Simulation summary

Ag₂CsBr₃ (Immm) was studied in DFT-PBEsol, where its unit cell volume (12 atoms) equals 369.2 Å³.
Within hybrid DFT (HSE06), SnZnCd₂Cs₂Sb₄ (C222) is found to have a unit cell volume (Z = 2) of 778.2 Å³.
Au₃Lu (Pmmn) was studied in r2SCAN+rVV10, where its unit cell volume (8 atoms) equals 149.5 Å³.
Within AM05, AlB3N3Sb (R3m) is found to have a volume of the unit cell (hexagonal axes) of 234.7 Å³, a number of formula units Z of 3 and a volume per atom of 9.779 Å³.
Within DFT-PBEsol, Pd4Cu3Al2 (P-3m1) is found to have a unit cell volume of 118.8 Å³ and a number of formula units Z of 1.
Y₂CN₂O₂ (P6₃/mmc) was studied in PET-MAD-S 1.6 (machine-learned potential), where its unit cell volume (14 atoms) equals 195.2 Å³.
Within PBE+D3(BJ), ordered WS₀.₅Se₁.₅ (P3m1) is found to have a unit cell volume (6 atoms) of 115.1 Å³ and a volume per atom of 19.18 Å³.
TaLiSi₂N₄ (P6₃/mmc) was studied in DFT (r2SCAN), where its unit-cell volume equals 156.8 Å³ and its number of atoms in the cell equals 16.
Ta6NbW (Cmmm) was studied in DFT (r2SCAN), where its volume of the unit cell (Z = 2) equals 283.5 Å³.
MoSBr (F4̄3m) was studied in DFT (r2SCAN), where its volume of the unit cell (Z = 16) equals 1008 Å³ and its volume per atom equals 21.00 Å³.
Within PET-OMat-S (machine-learned potential), Ni₅Pd₄ (I4/mmm) is found to have a conventional cell volume of 232.4 Å³, a number of formula units Z of 2 and a volume per atom of 12.91 Å³.
PbCsBrCl₂ (P4/mmm) was studied in DFT (r2SCAN), where its unit cell volume equals 191.6 Å³ and its number of atoms in the cell equals 5.
Within MACE-MPA-0 (machine-learned potential), rutile-type ruthenium dioxide is found to have a unit cell volume of 65.83 Å³ and a number of formula units Z of 2.
half-Heusler PtTiGe was studied in mBEEF, where its cell volume equals 206.7 Å³ and its number of formula units Z equals 4.
NbCl4 (C2/m) was studied in rev-vdW-DF2, where its volume of the unit cell equals 481.8 Å³ and its number of formula units Z equals 4.
FeCoB (Fmmm) was studied in DFT-PBEsol, where its cell volume V (Z = 8) equals 204.4 Å³ and its volume per atom equals 8.515 Å³.
NiMo (P2₁/m) was studied in DFT-PBEsol, where its unit cell volume (Z = 2) equals 50.82 Å³.
Within OFR2, Al₅CuAgCo (P3m1) is found to have a volume of the conventional unit cell (Z = 1) of 117.5 Å³.
InNbSr₂O₆ (Fm3̄m) was studied in PET-OMat-S+D3(BJ) (machine-learned potential), where its cell volume V (40 atoms) equals 557.7 Å³ and its volume per atom equals 13.94 Å³.
Within r2SCAN+rVV10, IrPdZn₂S₅ (Pm) is found to have a unit cell volume of 1316 Å³, a number of formula units Z of 8 and a volume per atom of 18.28 Å³.
Within PET-OMat-S (machine-learned potential), Ni₂CoFeB₂ (Fmm2) is found to have a unit cell volume of 210.0 Å³, a number of atoms in the cell of 24 and a volume per atom of 8.749 Å³.
Nb2TiMo (P4/mmm) was studied in DFT (LDA), where its conventional cell volume equals 64.53 Å³, its number of atoms in the cell equals 4 and its volume per atom equals 16.13 Å³.
RhLaGe₃ (I4mm) was studied in DFT (r2SCAN), where its cell volume (Z = 2) equals 198.6 Å³ and its volume per atom equals 19.86 Å³.
Within DFT (r2SCAN), SrSnF4 (P4/nmm) is found to have a volume of the unit cell of 191.0 Å³ and a number of formula units Z of 2.
CuIr₂Pt (P4/mmm) was studied in PET-OMat-S (machine-learned potential), where its cell volume equals 56.71 Å³, its number of atoms in the cell equals 4 and its volume per atom equals 14.18 Å³.
Within rMS-RPBEl, InCsSe (P4/nmm) is found to have a unit-cell volume (6 atoms) of 246.5 Å³ and a volume per atom of 41.09 Å³.
Zn₃Cd₃S₄Se₂ (C2/m) was studied in hybrid DFT (HSE06), where its unit-cell volume (Z = 2) equals 473.0 Å³.
Mg3GeO4 (Cm) was studied in rev-vdW-DF2, where its unit cell volume (16 atoms) equals 216.9 Å³ and its volume per atom equals 13.56 Å³.
LiFe2ZnAs2 (Pmma) was studied in MACE-MPA-0 (machine-learned potential), where its unit-cell volume equals 174.1 Å³, its number of atoms in the cell equals 12 and its volume per atom equals 14.51 Å³.
Within DFT (r2SCAN), KErO2 (R-3m) is found to have a volume of the unit cell (hexagonal axes, 12 atoms) of 186.7 Å³.
Within DFT-PBEsol, cubic perovskite CsCdF3 (Pm-3m) is found to have a conventional cell volume of 88.56 Å³ and a number of formula units Z of 1.
Within hybrid DFT (HSE06), AlGaIn₃As₅ (Cm) is found to have a unit cell volume of 522.2 Å³, a number of formula units Z of 2 and a volume per atom of 26.11 Å³.